Calculated properties

Task: estimate the r²SCAN result for trigonal Mg6Ti2TaO5N4 (space group P-3m1).
Answer: theoretical density 5.36 g/cc, decomposition energy (negative if stable) 56 meV per atom, crystal binding energy relative to isolated atoms 5.72 eV/atom and DOS at EF 0.14 per eV per atom

Q: What does r²SCAN+rVV10 with HSE06 band edges give for I-42d AgGaS2(101) on P213 ZrOS(100)?
A: The valence band offset Ev(AgGaS2) − Ev(ZrOS) is 0.53 eV and the conduction band offset Ec(AgGaS2) − Ec(ZrOS) is -0.68 eV.

Q: What does r²SCAN give for orthorhombic Cu6InGe (copper indium germanide) (space group Pmm2)?
A: The resistivity–mean free path product along the worst axis is 10.6 ×10⁻¹⁶ Ω m².

Q: What does PBEsol give for SrMg5P4 (space group P-3m1) (remark: doubtful: two programs disagree under PBEsol)?
A: The ne − no is 0.096.

Task: estimate the r²SCAN result for cubic intermetallic La7Al (space group Fm-3m).
Answer: perceptual lightness L* 90, CIELAB a* (+ red, − green) -3, color parameter b* 2 and CIELAB chroma 4

Task: estimate the r²SCAN+rVV10 result for hexagonal PbZnSSe (space group P6_3mc) (at p = 1 GPa).
Answer: minimum optical phonon frequency ω_min at the Γ point (imaginary modes negative) 20.75 cm^-1

Q: What does r²SCAN+rVV10 give for C11H14AuCl4NOS (space group P-1)?
A: The distance to the convex hull is 180 meV per atom, the crystal binding energy relative to isolated atoms is 4.39 eV/atom, the theoretical density is 2.36 g/cc and the SOC-corrected formation energy is -0.229 eV/atom.

Q: What does rVV10 give for Mo2SeTe3 (space group Pm)?
A: The minimum optical phonon frequency ω_min at the Γ point (imaginary modes negative) is 93.13 cm^-1.